crystal, space group, system, theory, surface electron affinity [eV]
CaSnO3, Pnma, "(001) surface, ending in 2 O over O, from the bulk band edges", r2SCAN, 3.5
CaSi(PO₄)₂(112̄) slab, C2/m, "O-terminated, with O beneath, from the bulk band edges", r2SCAN, 1.8
CdHg2ZnS4, I-42m, "(100) surface, 5.7 Å film", HISS+SOC, 4.7
Ba₂GeSe₂S₂(010) slab, P2₁/m, "Se-terminated, with Ba₂GeS₂ beneath, from the bulk band edges", r²SCAN+rVV10, 3.4